ScYN₂ (space group R3m) was studied in MS2 (remark: doubtful), where its conduction-band effective mass equals 0.88 mₑ.

Within DFT (PBE), ordered Cs₀.₇₅Li₀.₂₅Au (space group I4̄3m) is found to have a volume per atom of 40.3 Å3/atom.

PdBi (space group P6₃/mmc) was studied in DFT (PBEsol), where its ω_log equals 8.1 meV, its London penetration depth λL in the clean limit equals 34 nm, its ξ_clean equals 1990 nm and its λep⟨(ħω)²⟩ equals 48 meV².

Within DFT (PBEsol), NaTiF₅ (space group Immm) is found to have a magnetic moment of 0.00 μB per atom.

Within r²SCAN with spin-orbit coupling, KZnP (space group P6₃/mmc) is found to have a spin splitting at the top of the valence band with the r2SCAN meta-GGA of 0.000 meV, a valence-band-edge Rashba constant calculated with r²SCAN of 0.00 eV Å, a r²SCAN spin-splitting energy ΔE at the CBM of 0.000 meV, a CBM Rashba splitting parameter calculated with r²SCAN of 0.00 eV Å and a valley splitting at the valence band maximum (r2SCAN) of 0.000 meV.

InAlSb2 (space group P-4m2) (-2.25% biaxial strain in the (001) plane, other dimensions held) was studied in PET-OMAD-S (machine-learned potential), where its energy relative to the unstrained structure equals 10.29 meV/atom and its avg. in-plane stress (+ = tension) equals -2.483 GPa.

wurtzite zinc telluride (+1.6% uniaxial strain along [0001]) was studied in DFT (PBEsol), where its unit-cell parameter a equals 4.255 Å, its unit cell dimension c equals 7.141 Å, its ρ equals 5.725 g/cm³, its mean nearest-neighbor separation equals 2.625 Å, its shortest Zn–neighbor distance in the first coordination shell equals 2.625 Å and its d_max from Zn to its first coordination shell equals 2.646 Å. As measured, unstrained ZnTe (F-43m) has a density of 5.7 g/cm³ (300 K). As measured, unstrained ZnTe (hexagonal high-temperature form, P63mc) has a = 4.31, c = 7.09 Å (high-temperature form, above 430 C).

zinc selenide (space group Fm3̄m) was studied in DFT (PBEsol), where its ρ equals 6.568 g/cm³, its mean nearest-neighbor separation equals 2.633 Å, its unit-cell parameter a equals 5.265 Å and its closest interatomic contact involving zinc equals 2.633 Å. Experimentally, ZnSe (sphalerite, F-43m) has a density of 5.264 g/cm³.

palmierite-type strontium orthovanadate was studied in HSE06 hybrid DFT, where its computed minimum vertical gap between the valence and conduction bands equals 5.48 eV. When it is measured, the optical gap is 3.85 eV (rhombohedral, fundamental absorption boundary, optical absorption).

Sc2MnS4Cl2 (space group I4/mmm) (+1.5% shear strain between [110] and [001]) was studied in MACE-MPA-0 (machine-learned potential), where its energy relative to the unstrained structure equals -1.930 meV/atom and its tangential stress equals 0.224 GPa.

Within r²SCAN+rVV10, Rb2SiBrF5 (space group Pnma) is found to have a magnetic moment of 0.00 μB per atom.

ordered Al₀.₅Ga₀.₅Sb (space group P4̄m2) was studied in PET-OMAD-S (machine-learned potential), where its G_Hill equals 27.75 GPa, its VRH-averaged elastic modulus E equals 69.75 GPa, its Γ-point frequency of the computational cell's topmost phonon branch equals 321.7 cm⁻¹, its ΔE_mix vs. F4̄3m GaSb and F4̄3m AlSb equals 3.840 meV/atom, its ν_VRH equals 0.257 and its polycrystalline longitudinal elastic wave velocity vl equals 4.161 km/s.

A free-standing 2D crystal of arsenic trioxide (space group Fdd2) (3 layers) was studied in r²SCAN+D3(BJ), where its cleavage energy equals 0.21 J m⁻².

Tb₃AuO₆ (space group P1̄) was studied in r2SCAN meta-GGA, where its ρ equals 9.32 g/cm³ and its energy above the convex hull of competing phases equals -15 meV/atom.

iron(II) bromide (space group C2/m) was studied in r²SCAN+U+rVV10, where its ρ equals 4.68 g/cm³ and its energy above the convex hull of competing phases equals -205 meV/atom. Measurements on FeBr2 (C6, P-3m1) find a density of 4.636 g/cm³.

Ne₂MoS₂ (space group P3̄m1) was studied in r²SCAN+rVV10, where its E_form equals -0.61 eV atom⁻¹.

Within r²SCAN+rVV10, Cs₂AgCl₄ (space group P4/mmm) is found to have a ρ of 3.30 g/cm³, an energy above the convex hull of competing phases of 75 meV/atom and an atomization energy per atom of 3.03 eV atom⁻¹.

Within revPBE, ordered Sn₀.₅Ge₀.₅ (space group F4̄3m) (+3% biaxial strain in the (001) plane, other dimensions held) is found to have a DOS within ~0.2 eV of EF of 0.051 states/eV per atom.

MgBe₂N₂ (space group P3̄m1) was studied in r2SCAN meta-GGA, where its computed energy gap equals 4.78 eV.

A15 V₃Pt (space group Pm3̄n) was studied in revPBE, where its DOS within ~0.2 eV of EF equals 1.375 states/eV per atom.

Within r2SCAN meta-GGA, CuZn₂GaS₄ (space group I4̄2m) is found to have an E_form of -0.84 eV atom⁻¹.

RbCaZrF₇ (space group Cmcm) was studied in r2SCAN meta-GGA, where its volume per atom equals 16.4 Å3/atom.

Within r2SCAN meta-GGA, the (311) CoCu₂ surface (space group Fm3̄m) (4.9 Å film) is found to have a magnetic moment of 0.64 μB per atom.

NaHgZn₄ (space group P6̄m2) was studied in r2SCAN meta-GGA, where its magnetic moment equals 0.00 μB per atom.

Within PET-OMat-S (machine-learned potential), ordered Ga₀.₅Al₁.₅S₃ (space group R3) (+0.8% biaxial strain in the (0001) plane) is found to have a volume per atom of 18.0 Å3/atom.

rock salt tin telluride was studied in DFT (PBEsol), where its polycrystalline longitudinal elastic wave velocity vl equals 3.667 km/s, its transverse sound velocity vt of the polycrystalline aggregate equals 2.165 km/s and its Debye temperature from elastic constants equals 227.1 K. As measured, SnTe (Fm-3m) has a longitudinal speed of sound of 3005 m/s, a transverse speed of sound of 1750 m/s (ultrasonic pulse echo) and a Debye temperature of 132 K (cubic).

BeSiTe₃ (space group Pcca) was studied in r²SCAN+rVV10, where its computed minimum vertical gap between the valence and conduction bands equals 1.18 eV.

The (10-10) surface of hexagonal YAlO3 (space group P63/mmc) was studied in r²SCAN+rVV10, where its specific surface energy equals 1.06 J m⁻².

Within PET-OMAD-S (machine-learned potential), WCu (space group P4/nmm) is found to have a bulk modulus B of 215 GPa.

Within DFT (PBEsol), ZrTi₃Ni₄Sn₄ (space group P4̄3m) is found to have a volume per atom of 17.3 Å3/atom.

Within r2SCAN meta-GGA, Mn₂NbSn (space group Fm3̄m) is found to have an energy above the convex hull of competing phases of -4 meV/atom and a density of states at the Fermi level of 0.39 per eV per atom.

Within DFT (PBE), YSc₃Al₈ (space group P4̄m2) is found to have a ρ of 3.24 g/cm³, an energy above the convex hull of competing phases of 6 meV/atom, an atomization energy per atom of 4.16 eV atom⁻¹ and a density of states at the Fermi level of 0.63 per eV per atom.